Computed values

Y3Mg3AgZn2 in No. 189 by r2SCAN -> energy above hull 0.0 meV/atom, cohesive energy 2.90 eV/atom, states at Fermi level 0.78 per eV per atom, unenhanced Sommerfeld coefficient 16.47 mJ/(mol K²), density 4.65 g/cm³
SrLaTi2O6 in No. 121 by PBEsol+DMFT -> electronic heat capacity coefficient γ 11.35 mJ/(mol K²)
HfMnZn11 in No. 12 by r2SCAN -> energy above hull 31 meV/atom, cohesive energy 2.09 eV/atom, states at Fermi level 0.24 per eV per atom, unenhanced Sommerfeld coefficient 7.5 mJ/(mol K²), density 8.34 g/cm³, formation energy with spin-orbit coupling -0.105 eV/atom
Co2TlSe2 in No. 139, (101) surface, 7.3 Å film by PBEsol+DMFT -> electronic heat capacity coefficient γ 21.945 mJ/(mol K²)
TiTaNi6 in No. 187 by r2SCAN -> energy above hull 11 meV/atom, cohesive energy 5.46 eV/atom, states at Fermi level 0.43 per eV per atom, unenhanced Sommerfeld coefficient 8.08 mJ/(mol K²), density 10.3 g/cm³, formation energy with spin-orbit coupling -0.394 eV/atom
Sc4CuAl12 in No. 229 by r2SCAN -> energy above hull 57 meV/atom, cohesive energy 4.13 eV/atom, states at Fermi level 0.35 per eV per atom, unenhanced Sommerfeld coefficient 13.9 mJ/(mol K²), density 3.26 g/cm³
Hf4MnRu3 in No. 123 by r2SCAN -> energy above hull 37 meV/atom, cohesive energy 6.59 eV/atom, states at Fermi level 0.42 per eV per atom, unenhanced Sommerfeld coefficient 7.92 mJ/(mol K²), density 13.45 g/cm³, formation energy with spin-orbit coupling -0.657 eV/atom
CoZn3 in I4/mmm by PBEsol+DMFT -> electronic heat capacity coefficient γ 8.064 mJ/(mol K²)
BaAgCrSe3 in P21/m by r2SCAN -> vibrational entropy (50 K) 37.2 J/(mol K), vibrational entropy (100 K) 98.4 J/(mol K), vibrational entropy (200 K) 186.6 J/(mol K), vibrational entropy (298 K) 243.0 J/(mol K), vibrational entropy (600 K) 345.6 J/(mol K), vibrational entropy (1000 K) 421.2 J/(mol K)
Ga2Te5 in No. 12 by r2SCAN+rVV10 -> isochoric heat capacity (50 K) 86.8 J/(mol K), isochoric heat capacity (100 K) 136.5 J/(mol K), isochoric heat capacity (200 K) 163.1 J/(mol K), isochoric heat capacity (298 K) 169.4 J/(mol K), isochoric heat capacity (600 K) 172.9 J/(mol K), isochoric heat capacity (1000 K) 174.3 J/(mol K)
In2GeSe in I-42d by r2SCAN+rVV10 -> vibrational entropy (50 K) 29.6 J/(mol K), vibrational entropy (100 K) 69.2 J/(mol K), vibrational entropy (200 K) 126.8 J/(mol K), vibrational entropy (298 K) 164.0 J/(mol K), vibrational entropy (600 K) 232.0 J/(mol K), vibrational entropy (1000 K) 282.8 J/(mol K)
EuSbO4 in No. 14 by r2SCAN -> isochoric heat capacity (50 K) 17.4 J/(mol K), isochoric heat capacity (100 K) 47.4 J/(mol K), isochoric heat capacity (200 K) 91.2 J/(mol K), isochoric heat capacity (298 K) 114.6 J/(mol K), isochoric heat capacity (600 K) 138.6 J/(mol K), isochoric heat capacity (1000 K) 145.2 J/(mol K)